First-principles data

| Crystal | Space group | System | Theory | Remark | Result |
|---|---|---|---|---|---|
| MgZn₇Te₈ | F4̄3m | - | a fit to the RPA's screening (on r2SCAN's bands) | - | inverse screening radius 1.16 Å⁻¹ |
| Ti₂AlC | R3̄m | - | DFT-HSE06 | - | ΔHf -0.8 eV per atom |
| Hf₄CO₃ | P4/mmm | - | DFT-r2SCAN | - | average nearest-neighbour interatomic distance 2.257 Å; lattice constant a 3.233 Å; cell parameter along the c axis 9.117 Å; average distance from the O site to its 6 nearest neighbors 2.287 Å |
| CaICl2 | P-1 | - | r2SCAN+rVV10 | - | calculated lowest direct energy gap with spin–orbit effects 1.14 eV |
| V2Mn2C3 | R-3m | (10-14) surface | DFT-PBEsol | - | work function φ 4.2 eV |
| C₆₁H₃₉ glass (at.%, 1.731 g/cc) | - | - | r2SCAN+rVV10 | a learned potential made the glass | E-modulus 96.949 GPa; average CN 3.266; bond length (mean) 1.440 Å; energy of formation from the elements 0.162 eV per atom; hydrostatic pressure 4.032 GPa |
| Ba₂Sc₂Bi₂P | I4/mmm | - | r2SCAN+rVV10 | - | DOS at EF with SOC 0.85 per eV per atom |
| LaBi₂O₄Se | P4/mmm | - | DFT-r2SCAN | - | bare conduction-electron plasma energy Ep 2.02 eV; lowest bare plasma energy over all polarisations 0.86 eV; lowest plasmon excitation energy 1.08 eV; width of the transparent window on the high-energy side of the plasmon 0.02 eV; total solar absorptance of an opaque surface 77 %; daylight transmittance of a 10 nm film 83 % |